First-principles data

Crystal & Symmetry & Theory & Result \\
\hline
Ag3F12KMg4 & #204 & r2SCAN shifted to the HSE06 gap & threshold energy for direct absorption of 10 per micrometer 7.37 eV; direct contribution to the absorption coefficient at 589 nm 0.00 per μm; η_max of an ideal 0.5 μm thick solar cell (direct transitions only) 0.0 % \\
La3O3Sb & #12 & r2SCAN shifted to the HSE06 gap & threshold energy for direct absorption of 10 per micrometer 1.80 eV; η_max of an ideal 0.5 μm thick solar cell (direct transitions only) 27.7 % \\
cubic manganese hexafluorozirconate & - & r2SCAN+U shifted to the HSE06 gap & threshold energy for direct absorption of 10 per micrometer 7.15 eV; direct contribution to the absorption coefficient at 589 nm 0.00 per μm; η_max of an ideal 0.5 μm thick solar cell (direct transitions only) 0.0 % \\
RbKMnF6 & F-43m & r2SCAN+U shifted to the HSE06 gap & threshold energy for direct absorption of 10 per micrometer 6.63 eV; direct contribution to the absorption coefficient at 589 nm 0.00 per μm; η_max of an ideal 0.5 μm thick solar cell (direct transitions only) 0.0 % \\
Cl6Cs2RbV & #225 & r2SCAN+U+rVV10 shifted to the HSE06 gap & threshold energy for direct absorption of 10 per micrometer 4.55 eV; direct contribution to the absorption coefficient at 589 nm 0.00 per μm; η_max of an ideal 0.5 μm thick solar cell (direct transitions only) 0.7 % \\
Am2O7Zr2 & #227 & r2SCAN shifted to the HSE06 gap & threshold energy for direct absorption of 10 per micrometer 3.23 eV; direct contribution to the absorption coefficient at 589 nm 0.00 per μm; η_max of an ideal 0.5 μm thick solar cell (direct transitions only) 3.3 % \\